{"formula": "Ni3Ir", "sg": "P4/mmm, #123", "xc": "r2SCAN+rVV10", "remark": "doubtful: it includes the strain energy of another functional's geometry", "formation energy [eV per atom]": 0.1}
{"formula": "aluminum sulfide", "sg": "Imm2, #44", "experiment": "Al2S3 (P61): formation enthalpy -724 kJ/mol (single crystal, 298 K)", "xc": "r2SCAN+rVV10", "formation energy [eV per atom]": -1.2}
{"formula": "SrAgIn2", "sg": "R3m", "xc": "r2SCAN", "formation energy [eV per atom]": -0.4}
{"formula": "Zr4S7Te", "sg": "R3m, #160", "xc": "PET-OMat-S (machine-learned potential)", "formation energy [eV per atom]": -1.5}
{"formula": "AlPS2Se2", "sg": "P1, #1", "xc": "r2SCAN+SOC", "formation energy [eV per atom]": -0.6}
{"formula": "GaTi8Si2", "sg": "C2/m, #12", "xc": "r2SCAN", "formation energy [eV per atom]": -0.4}
{"formula": "SrGeB2O6", "sg": "R-3, #148", "xc": "r2SCAN", "formation energy [eV per atom]": -2.6}
{"formula": "Pt2SrP3", "sg": "P21/c, #14", "xc": "r2SCAN", "formation energy [eV per atom]": -1.0}
{"formula": "Ir4WNb3", "sg": "Pmmm, #47", "xc": "r2SCAN", "formation energy [eV per atom]": -0.5}
{"formula": "FeMnLiF6", "sg": "P321, #150", "xc": "r2SCAN+U", "formation energy [eV per atom]": -2.9}
{"formula": "IO3", "sg": "P-1", "xc": "r2SCAN+rVV10", "formation energy [eV per atom]": -0.1}
{"formula": "Fe3Ru3Zr2HfSi3", "sg": "Imm2, #44", "xc": "HSE06", "formation energy [eV per atom]": -0.5}
{"formula": "GeSbTe3", "sg": "R-3, #148", "xc": "LDA", "remark": "doubtful: it includes the strain energy of another functional's geometry", "formation energy [eV per atom]": 0.0}
{"formula": "Pt2RhTa3", "sg": "P4/mmm, #123", "xc": "r2SCAN", "formation energy [eV per atom]": -0.6}
{"formula": "AlPdBa", "sg": "Pbcm, #57", "xc": "r2SCAN", "formation energy [eV per atom]": -0.6}
{"formula": "Rh2CoMn", "sg": "P4/mmm, #123", "xc": "r2SCAN", "formation energy [eV per atom]": -0.2}